First-principles data

CeB₂C (Pmma, #51); r2SCAN; net spin moment: 0.00 μ_B/atom
Rb₂Te (Pnma, #62); HSE06+D3; net spin moment: 0.00 μ_B/atom
SmLiO₂ (P2₁/c, #14); r2SCAN (remark: 4f moments left out); net spin moment: 0.00 μ_B/atom
Ag2Te (Pbcm); HSE06; net spin moment: 0.00 μ_B/atom
AlBe₂La (R3m, #160); r2SCAN; net spin moment: 0.05 μ_B/atom
CaNi2Rh (R-3m); PBE; net spin moment: 0.00 μ_B/atom
Sr₂H₂IBr (P2₁/m, #11); r2SCAN+rVV10; net spin moment: 0.00 μ_B/atom
MoCs₂O₂F₄ (Cm, #8); r2SCAN; net spin moment: 0.00 μ_B/atom